r2SCAN gives RbLuBeF6 in #11 a mean Rb Bader volume of 23.7 Å³, a mean Lu Bader volume of 11.1 Å³, a mean Be Bader volume of 1.3 Å³ and a mean F Bader volume of 13.9 Å³.

r2SCAN+rVV10 predicts that C22H32N2O5 in #1 has a density-of-states mass of conduction electrons of 4.6 mₑ, a Nc at 300 K of 2.5e+20 cm⁻³, a gap to the next-higher conduction band of 0.46 eV, an effective mass of holes of 6.5 mₑ, a mdh* of 10 mₑ and a 300 K effective density of valence-band states NV of 8e+20 cm⁻³.

r2SCAN + SOC predicts that BaNiSc2S4 in #63 has a valence-band spin-splitting energy of 0.00 meV, a valence-band spin-splitting strength αv of 0.00 eV Å, a conduction-electron spin splitting of 0.00 meV and a spin-splitting coefficient α for conduction electrons of 0.00 eV Å.

r2SCAN gives Sc3Ir4Zn in P4/mmm an electronic density of states N(EF) with SO coupling of 0.25 per eV per atom and a spin-orbit-corrected cohesive energy E_coh of 5.77 eV per atom.